DFT results

## monoclinic zirconia
HSEsol results
isotropic shear modulus: 99.3 GPa
polycrystalline elastic modulus E: 255 GPa
polycrystalline Poisson's ratio ν: 0.286
elastic stiffness c11: 336 GPa
elastic stiffness c12: 187 GPa
elastic stiffness c13: 94.1 GPa
expt.: shear modulus = 96 GPa (monoclinic, polycrystal, 298 K), Young's modulus = 240 GPa (monoclinic, ceramic), Poisson's ratio = 0.3 (monoclinic, ceramic)

## AgMnAuAsTe4 (space group I-4)
r2SCAN meta-GGA results
mean atomic volume: 31 Å³/atom

## CsPdCl3 (space group Ibam)
r2SCAN + SOC results
remark: The undoped crystal's own electrons and holes change the coefficient by 10 μV/K or more up to 10¹⁸ per cm³ at 900 K, and the second set's often at heavier doping and lower temperature too. Those values hang on the gap, and on giving electrons and holes the same relaxation time. r2SCAN usually makes a gap too narrow. HSE06 gives these bands a gap of 3.05 eV; The holes are so heavy that they may hop rather than move in bands, which the calculation assumes
electrical conductivity per relaxation time σ/τ of the undoped material at 900 K: 0.00021 ×10¹⁸ per Ω m s

## Ba2ZnGe2O7 (space group P-421m), Al on Zn's site, in the growth that favours it most
r2SCAN with HSE06 band edges results
E_f(q = +1, E_F = E_VBM): -3.58 eV
E_f(q = -1, E_F = E_VBM): 5.32 eV

## In2Ga3P5 (space group Imm2), biaxially strained by -1.6% in the (100) plane
HSE06 hybrid DFT results
cell parameter a: 4.020 Å
unit-cell parameter b: 19.68 Å
cell length c: 5.539 Å
ρ: 4.500 g/cm^3
mean distance to the closest neighbouring atom: 2.376 Å
shortest Ga nearest-neighbour distance: 2.336 Å

## GaSiAsTe (space group P3m1)
r2SCAN+rVV10 results
nearest-neighbour bond length d(Ga–Si): 2.37 Å
nearest-neighbour bond length d(Si–As): 2.45 Å
nearest-neighbour bond length d(Ga–Te): 2.60 Å

## La5Si2As2 (space group Cmce)
r2SCAN+rVV10 results
closest Si–Si contact distance: 2.53 Å
nearest-neighbour bond length d(La–As): 3.10 Å

## La2Ni3OsSi4 (space group P-4m2)
r2SCAN meta-GGA results
nearest-neighbour bond length d(Ni–Si): 2.36 Å
nearest-neighbour bond length d(Os–Si): 2.39 Å
nearest-neighbour bond length d(La–Ni): 3.11 Å

## ZnSiSb2 (space group I-42d), Si on Zn's site
r2SCAN+rVV10 with HSE06 band edges results
remark: further charges may be stable
ZPL (e⁻ capture at q = +1): 0.64 eV
E_rel (e⁻ capture at q = +1): 0.26 eV
free-to-bound emission peak (radiative electron capture, initial q = +1): 0.38 eV
luminescence band width at 300 K for capture of an electron by the defect with charge +1: 0.28 eV

## Rh5Pt (space group P-62m)
DFT (PBEsol) results
lowest optical phonon frequency at Γ (imaginary shown as negative): 131.2 cm-1

## Hg4Se3Te (space group P3m1)
PET-MAD-S 1.6 (machine-learned potential) results
VRH shear modulus G: 11.95 GPa
Hill-averaged Young's modulus: 32.86 GPa
elastic stiffness c11: 60.49 GPa
elastic stiffness c12: 38.61 GPa
elastic stiffness c13: 30.11 GPa
elastic stiffness c33: 76.46 GPa

## Fe2Co3, slab model of the (0001) surface, ≈10-Å-thick layer, film plane {111} in the underlying cubic frame
DFT-LDA results
remark: not the ground state
WF: 5.5 eV

## CoAlO3 (space group R-3)
r2SCAN+U results
cobalt electric field gradient (V_zz): 0.46 ×10²¹ V/m²
asymmetry parameter η of the Co EFG tensor: 0.00
modulus of the cobalt nuclear quadrupole coupling e²Qq/h: 4.72 MHz
highest Co NQR frequency: 1.01 MHz
aluminum electric field gradient (V_zz): 0.72 ×10²¹ V/m²
asymmetry parameter η of the Al EFG tensor: 0.00

## protactinium pentachloride (PaCl5) (space group C2/c)
r2SCAN+rVV10 results
calculated min. direct gap: 2.65 eV
calculated energy gap including spin-orbit interaction: 2.40 eV

## VCo3 (space group P63/mmc)
r2SCAN meta-GGA results
average Bader volume per V atom: 9.0 Å^3
average Bader volume per Co atom: 11.5 Å^3

## CsNb3SBr7 (space group P21/c)
r2SCAN+rVV10 results
nearest-neighbour bond length d(Nb–S): 2.37 Å
nearest-neighbour bond length d(Nb–Br): 2.58 Å
nearest-neighbour bond length d(Cs–Br): 3.55 Å

## bixbyite indium oxide, zinc–carbon complex (Zn(In)–C(O))
HSE06 hybrid DFT results
remark: C_O–Zn_In(+5) may not be converged; C_O(+6) may not be converged
binding energy of the complex ((C(O)-Zn(In))^••••• formed from C(O)^•••••• + Zn(In)′, positive = bound): 3.79 eV

## VRuPt2 (space group P4/mmm)
r2SCAN + SOC results
V orbital moment for magnetization along the a axis: 0.011 μB

## BaCu2O2 (space group I41/amd), temperature: 300
DFT (PBEsol) results
PBEsol phonon thermal conductivity in the c direction at 300 K from the Boltzmann transport equation: 1.79 W/mK

## InGa5N6 (space group Pmc21), temperature: 300, bands: hse06, carriers: holes, doping: 19
AMSET (r2SCAN's bands fitted to HSE06's, with spin-orbit coupling) results
AMSET thermopower at 300 K for 10¹⁹ cm⁻³ hole doping: 392 μV/K
maximum p-type power factor at 300 K from AMSET: 28.4 μW/(cm K²)
maximum p-type power factor along the best axis at 300 K from AMSET: 36.8 μW/(cm K²)
ratio of the maximum p-type power factor along the best axis to the worst-axis power factor at the same carrier concentration (AMSET, 300 K): 1.8
p-type zT_max at 300 K for an assumed κ_lat: 0.55

## amorphous Al63Si27B10 oxide
r2SCAN meta-GGA results
remark: a learned potential made the glass
static dielectric constant: 6.974

## Tl2AgIn3F12 (space group R-3m)
r2SCAN meta-GGA results
electron effective mass in the ab plane: 2.4 mₑ
electron effective mass along c: 1.3 mₑ

## CoNi3Al4 (space group P4/mmm)
r2SCAN meta-GGA results
ε_2 at 3 eV excluding the intraband (Drude) term: 12
ε_2 at 5 eV excluding the intraband (Drude) term: 11

## a-O-Al-Si (25 at.% Al and 12.5 at.% Si, balance O), carbon replacing oxygen, site average
r2SCAN meta-GGA results
remark: the same calculation in HSE06 failed its lab check; a learned potential made the glass
(+2/+1) defect level above the top of the valence band: 1.64 eV
(+1/0) defect level above the top of the valence band: 1.85 eV
(0/−1) defect level above the top of the valence band: 2.19 eV
(−1/−2) defect level above the top of the valence band: 3.19 eV
(+2/0) defect level above the top of the valence band: 1.75 eV
(+1/−1) defect level above the top of the valence band: 2.02 eV

## NiRu2Pt2 (space group I4/mmm)
HSE06 hybrid DFT results
calculated bandgap: 0.0 eV

## KPuVBr6 (space group P-31c)
r2SCAN+U results
mean net atomic charge of K from Bader analysis: 0.87 e
mean net atomic charge of Pu from Bader analysis: 1.95 e
mean net atomic charge of V from Bader analysis: 1.37 e
mean net atomic charge of Br from Bader analysis: -0.70 e

## TiV2Sb (space group Ama2)
r2SCAN meta-GGA results
ρ: 7.11 g/cm^3

## NaOsF6 (space group R-3)
r2SCAN+SOC results
maximum atom-resolved spin moment: 2.214 μB
largest absolute orbital contribution to an atom's magnetic moment: 0.096 μB

## Ti3Si4 (space group Cmcm)
r2SCAN meta-GGA results
closest Si–Si contact distance: 2.35 Å
nearest-neighbour bond length d(Ti–Si): 2.54 Å

## C6H3F3 (space group C2/c), at 3 GPa
MS1 results
calculated bandgap: 4.6 eV

## Sr6Bi2PN (space group P21/c)
r2SCAN+rVV10 results
bulk elastic modulus: 40 GPa

## Ag3TaSSe3 (space group R3m), biaxially strained by -1.5% in the (0001) plane
BLYP results
calculated minimum direct band gap: 2.143 eV